Simulation summary

Q: What does AM05 give for HgZnSeTe (No. 160)?
A: The cell volume V (hexagonal axes) is 343.9 Å³ and the number of formula units Z is 3.

Task: estimate the r2SCAN meta-GGA result for Si₈CGe₇ (No. 5).
Answer: volume of the conventional unit cell (32 atoms) 624.5 Å³ and volume per atom 19.52 Å³

Q: What does rev-vdW-DF2 give for TaI5 (Pnma)?
A: The cell volume is 1838 Å³ and the number of formula units Z is 8.

Q: What does r2SCAN meta-GGA give for WNiPd (No. 59)?
A: The unit cell volume (Z = 4) is 162.1 Å³.

Q: What does GFN1-xTB (tight binding) give for wurtzite AlP?
A: The cell volume V is 86.02 Å³ and the number of atoms in the cell is 4.

Q: What does DFT (PBEsol) give for V₈W (No. 139)?
A: The unit cell volume is 238.5 Å³, the number of atoms in the cell is 18 and the volume per atom is 13.25 Å³.

Task: estimate the rev-vdW-DF2 result for Mg₂CdHgSe₄ (No. 82).
Answer: conventional cell volume 447.3 Å³ and number of atoms in the cell 16

Q: What does r²SCAN+U give for Li₆Mn₂O₇ (No. 2)?
A: The unit-cell volume is 129.1 Å³ and the number of atoms in the cell is 15.

Q: What does PBE+D3(BJ) give for BiSbSe₃ (No. 62)?
A: The volume of the unit cell is 537.6 Å³, the number of formula units Z is 4 and the volume per atom is 26.88 Å³.

Q: What does r2SCAN meta-GGA give for MoCu4 (R-3m)?
A: The unit cell volume (hexagonal axes, Z = 3) is 188.2 Å³.

Q: What does r2SCAN meta-GGA give for CaCuN (P42/mmc)?
A: The cell volume is 91.50 Å³ and the number of formula units Z is 2.

Q: What does r²SCAN+SOC give for Y₃CBi (No. 194)?
A: The unit cell volume (10 atoms) is 244.7 Å³.

Q: What does r2SCAN meta-GGA give for Sc₂TiN₃ (No. 12)?
A: The cell volume is 254.9 Å³ and the number of formula units Z is 4.

Q: What does r²SCAN+SOC give for Ti3WCN3 (P4/mmm)?
A: The volume of the unit cell is 77.84 Å³, the number of atoms in the cell is 8 and the volume per atom is 9.730 Å³.

Q: What does r2SCAN meta-GGA give for Nb12BiSb3 (Fm-3)?
A: The volume of the unit cell (64 atoms) is 1189 Å³.

Task: estimate the DFT-LDA result for SrZrN₂ (No. 166).
Answer: unit cell volume (hexagonal axes) 166.6 Å³ and number of formula units Z 3

Q: What does TPSS give for BaSrTa₂O₆ (No. 123)?
A: The cell volume V is 135.7 Å³ and the number of formula units Z is 1.

Q: What does r2SCAN meta-GGA give for Cu₆P (No. 123)?
A: The conventional cell volume (Z = 1) is 86.31 Å³ and the volume per atom is 12.33 Å³.

Q: What does r2SCAN meta-GGA give for Zr₆AlN (No. 148)?
A: The cell volume (hexagonal axes, 24 atoms) is 480.1 Å³.

Q: What does PBE0 give for C15 ZrZn₂?
A: The unit-cell volume is 404.2 Å³, the number of atoms in the cell is 24 and the volume per atom is 16.84 Å³.

Q: What does DFT (PBEsol) give for AgInSnSe₄ (No. 74)?
A: The cell volume (28 atoms) is 713.9 Å³.

Task: estimate the r²SCAN+D4 result for (PHClF)(PClF₂) (No. 1).
Answer: conventional cell volume 157.2 Å³ and number of atoms in the cell 8

Task: estimate the PBEsol+D3(BJ) result for CO₂ (No. 155).
Answer: unit cell volume (hexagonal axes, Z = 9) 246.8 Å³

Task: estimate the PET-OMAD-S (machine-learned potential) result for Mg₃Au₄Zn (No. 123).
Answer: cell volume 133.7 Å³, number of formula units Z 1 and volume per atom 16.72 Å³